formula, symmetry, functional, 450 nm reflectance [%], 550 nm reflectance [%], 633 nm reflectance [%], 650 nm reflectance [%]
La₅RhAu₂, Pbam, r2SCAN meta-GGA, 50, 58, 61, 62
LaPtSiN, P4/nmm, r2SCAN meta-GGA, 29, 31, 31, 30
Mn2SiB2, Cmmm, r2SCAN meta-GGA, 45, 51, 52, 52
Y2MgPd3Ge4, P-4m2, r2SCAN meta-GGA, 46, 49, 51, 52
MnPd4Pt4, I4/mmm, r2SCAN meta-GGA, 60, 64, 68, 68
LaAg5, P6/mmm, r2SCAN meta-GGA, 51, 63, 70, 71
Ta₂WRh, P4/mmm, r2SCAN meta-GGA, 61, 67, 66, 64
Y₂PtAu, Fm3̄m, r2SCAN meta-GGA, 29, 29, 50, 55
La₂IrAu₃Al₄, P4̄m2, r2SCAN meta-GGA, 51, 50, 53, 55
CuAgGa, P4/nmm, r2SCAN meta-GGA, 64, 68, 68, 69
SrMg₅Si₃, Cmcm, r2SCAN meta-GGA, 56, 56, 53, 52
NiCu2Zn2, Cmmm, r2SCAN meta-GGA, 48, 62, 68, 70
Ca₄Pd₂Au₅, P2/m, r2SCAN meta-GGA, 48, 51, 52, 53
CoPtS₄, C2/m, r2SCAN+rVV10, 50, 44, 41, 41
Pd₂RuSe₂, Ibam, r2SCAN meta-GGA, 54, 54, 53, 53
Au₂BiAs, R3̄m, r2SCAN meta-GGA, 77, 75, 77, 77
Mo₂Fe₃B₂, Cmmm, r2SCAN meta-GGA, 52, 55, 56, 57
RbLuCuTe3, Cmcm, r2SCAN+rVV10, 24, 18, 13, 12
TaMoPt6, Pmm2, r2SCAN meta-GGA, 60, 56, 58, 58
Zr3NbAl12, P4mm, r2SCAN meta-GGA, 54, 55, 57, 56
CuAuZn₂, Pmmn, r2SCAN meta-GGA, 43, 79, 84, 85
ZrMo, P4/nmm, r2SCAN meta-GGA, 56, 60, 60, 59
CaCu₄Al, Cmmm, r2SCAN meta-GGA, 54, 71, 80, 81
Ca₂Ga₃Al₄Ge, P4̄m2, r2SCAN meta-GGA, 62, 59, 56, 56
Sr3In8Sn3, Immm, r2SCAN meta-GGA, 69, 67, 65, 65
Mg₆Ga₂Al, C2/m, r2SCAN meta-GGA, 86, 84, 84, 85
CaYIn4, Pmmm, r2SCAN meta-GGA, 59, 62, 63, 62
Sr₃Pd₄As₄, Pmmm, r2SCAN meta-GGA, 36, 37, 37, 37
Y₂MgRh₃Ge₄, P4̄m2, r2SCAN meta-GGA, 41, 42, 53, 54
YFe₂P₂, I4/mmm, r2SCAN meta-GGA, 39, 44, 49, 50
La4Bi2Te, I-42d, r2SCAN+rVV10, 33, 31, 24, 26
Rh₂AuIn₄, R3̄m, r2SCAN meta-GGA, 55, 63, 62, 63